Simulation summary

Within r2SCAN, Sc5ZrN6 (space group C2/m) is found to have a shear modulus of elasticity of 173 GPa, a Young's modulus of 412 GPa, a Poisson's ratio ν of 0.19, a crystal density of 4.83 g/cm^3, a bulk modulus B of 222 GPa and a universal anisotropic index of 0.01. Within r2SCAN shifted to the HSE06 gap, Ca2CuScO3Se (space group P4/nmm, tetragonal) is found to have a real part of the refractive index at 589 nm with the electric field perpendicular to c of 2.37 and a RI at 589 nm (along c) of 2.34. Within r2SCAN+U and HSE06, MgFeCr4O8 (space group Cm, monoclinic) is found to have a highest longitudinal piezoelectric constant e of 0.20 C/m², a highest longitudinal piezoelectric charge constant d of 1.1 pC/N, a maximum shear piezoelectric response d_shear of 3.0 pC/N, an absolute value of the hydrostatic piezoelectric charge coefficient of 0.1 pC/N, a maximum longitudinal piezoelectric voltage coefficient of 10.6 mV m/N and a maximum piezoelectric coupling k² for the thickness mode of 0.1 %. Within r2SCAN+U, Cu3Ti2Ta2O12 (space group Pn-3, cubic) is found to have an enthalpy of formation of -2.47 eV/atom. Within r2SCAN, SrIrGa3Al (space group Pmma) is found to have an ωp of 3.87 eV, a r.m.s. Fermi speed of 6.72 ×10⁵ m/s, an electrical resistivity times electron MFP of 23.3 ×10⁻¹⁶ Ω m², a ħω_p,min of 3.20 eV, a maximum plasma frequency of 4.43 eV and a ρλ product along the best axis of 18.6 ×10⁻¹⁶ Ω m². ScZrIrAg (space group F-43m, cubic) was studied in r2SCAN, where its reflectance at a wavelength of 450 nm equals 31 %, its reflectance at a wavelength of 550 nm equals 43 %, its reflectance at a wavelength of 633 nm equals 44 % and its reflectance at a wavelength of 650 nm equals 46 %. Na5Al(PO4)2F2 (space group P-3, trigonal) was studied in an optimally tuned hybrid (PBE-based), where its calculated Eg,dir − Eg,fund (OT hybrid functional) equals 0.00 eV, its tuned short-range exact-exchange admixture equals 43.2 % and its spread of the WF selected for tuning equals 3.16 Å². Fe4InGa (space group P-3m1, trigonal) (2/2 SL) was studied in PBEsol, where its magnetic moment per atom equals 1.50 μB/atom. Within r2SCAN+rVV10, C15H14N2O3 (space group Cc) is found to have a number of 2p electrons per carbon atom in filled states of 2.7, a VBM-referenced center of mass of the occupied C 2p partial DOS of -5.19 eV, a number of 1s electrons per hydrogen atom in filled states of 0.6, a VBM-referenced center of mass of the occupied H 1s partial DOS of -5.74 eV, a number of 2p electrons per oxygen atom in filled states of 4.4 and a VBM-referenced center of mass of the occupied O 2p partial DOS of -4.94 eV. Within r2SCAN, α-BBO (BaB2O4) (absolute temperature 300 K) is found to have a wavenumber below which vibrational modes carry 50% of the heat current of 42 cm-1 and a wavenumber below which vibrational modes carry 90% of the heat current of 94 cm-1. Within r2SCAN, iridium-193 Mössbauer spectra of NiIrGe2 (space group Pmn2_1, orthorhombic) is found to have a δIS (Ir, rel. to Ir metal) of -0.18 mm/s. a Sc3Mo4(0 0 1) slab (space group I4/mmm, tetragonal) was studied in r2SCAN, where its specific surface energy equals 0.83 J/m². Within r2SCAN, an YSc(1 0 1) slab (space group Pmma, orthorhombic) (top layer Sc, then Y) is found to have a local moment on the scandium atoms nearest the surface of 0.19 μB and a local moment on the yttrium atoms nearest the surface of 0.12 μB. Within r2SCAN, Y2Pt6Ga (space group C2/m, monoclinic) is found to have a number of 4p electrons per gallium atom in filled states of 2.3 and a Ga 4p-band center vs. EF (occupied states) of -4.24 eV. Within r2SCAN, Ag8In (space group I4/mmm, tetragonal) is found to have a zz component of the In electric-field-gradient tensor in its principal axis system of 1.58 ×10²¹ V/m², an EFG asymmetry parameter η at the In site of 0.00, an unsigned quadrupole coupling constant (QCC) of In of 29.5 MHz and a highest ν_NQR(In) of 4.91 MHz. Pb2MnAlO2(BO3)2 (space group P21/c) was studied in r2SCAN+U, where its E_VBM − E_VBM(opposite spin) equals 0.97 eV and its opposite-spin conduction band edge above the CBM equals 0.91 eV. Within HISS, a ZnInSn(1 1 0) slab (space group F-43m, cubic) (slab thickness = 18.6 Å) is found to have a workfunction of 4.21 eV. Ca3Bi2 (space group P-3m1, trigonal) was studied in r2SCAN+rVV10, where its electron effective mass equals 0.64 m_e. Within HSE06, RbMgSbCl6 (space group P312, trigonal) is found to have a wavenumber of the lowest-lying optical phonon at the Brillouin zone centre (negative if imaginary) of 30.25 cm-1. Cu2In (space group Cmcm, orthorhombic) (at p = 4 GPa) was studied in WC, where its DOS within ~0.2 eV of EF equals 0.271 states/eV per atom. Within r2SCAN, Hf2V3Fe (space group R-3m, rhombohedral) is found to have a local magnetic moment on Hf of 0.05 μB, a local magnetic moment on V of 0.52 μB and a local magnetic moment on Fe of -1.60 μB. Ag6Zn3F14 (space group P3, trigonal) was studied in r2SCAN, where its average partial charge on silver by Bader partitioning equals 0.98 e, its average partial charge on zinc by Bader partitioning equals 1.47 e and its average partial charge on fluorine by Bader partitioning equals -0.73 e. AgBi3O2(PO4)2 (space group P1) was studied in r2SCAN, where its electron density-of-states effective mass equals 2.6 m_e, its effective density of states at the conduction band edge at 300 K equals 1.1e+20 per cm³, its splitting between the lowest and second-lowest conduction bands equals 0.57 eV, its hole effective mass mp* equals 2.8 m_e, its mdh* equals 4.0 m_e and its effective density of states in the valence band at 300 K equals 2e+20 per cm³. Within HSE06, AgZnAsO4 (space group I-4, tetragonal) is found to have an optical dielectric constant of 3.16, a refractive index of 1.78, a refractive index anisotropy (Δn) of 0.052, an optical reflectivity at photon energies below Eg of 0.078 and an electronic polarisability of 10.2 Å³ per formula unit. Within r2SCAN+rVV10, SrAg2IrBr8 (space group P2/m, monoclinic) is found to have a dNN(Ir–Br) of 2.46 Å, a dNN(Ag–Br) of 2.75 Å and a dNN(Sr–Br) of 3.03 Å. Ca3MgCu (space group P2_1/m, monoclinic) was studied in r2SCAN, where its average partial charge on calcium by Bader partitioning equals 1.18 e, its average partial charge on magnesium by Bader partitioning equals -2.05 e and its average partial charge on copper by Bader partitioning equals -1.48 e. Within HSE06, the (001) surface of PdSiSe3 (space group C2/m) (ending in Se over Si, from the bulk band edges) is found to have a surface electron affinity (EA) of 4.36 eV. Within r2SCAN, LaY2Au3 (space group P4/mmm, tetragonal) is found to have a number of 5d electrons per gold atom in filled states of 9.6 and an Au 5d-band center vs. EF (occupied states) of -4.99 eV. HoTlSe2 (space group R-3m) was studied in PBEsol, where its atomic volume equals 27.5 A^3/atom. Within r2SCAN+SOC, the (010) surface of MgIrP (space group P21/c) (7.7 Å film) (remark: doubtful: it includes the strain energy of another functional's geometry) is found to have a specific surface energy of 1.44 J/m². CuOsF6 (space group P-31c, trigonal) was studied in r2SCAN+U, where its atomic volume equals 12.9 A^3/atom. Within r2SCAN, PtAsO4 (space group I41md) is found to have a calculated band gap with SOC of 0.00 eV.